Calculated properties

When RbTe3 (#12) is calculated with r²SCAN+rVV10, the E_above_hull is 84 meV per atom, the E_coh is 2.56 eV atom⁻¹, the crystal density is 4.93 g/cm3 and the formation energy per atom including spin-orbit coupling is -0.477 eV atom⁻¹.
When NaTl2UI8 (#10) is calculated with r²SCAN+U, the E_above_hull is 88 meV per atom and the crystal density is 4.97 g/cm3.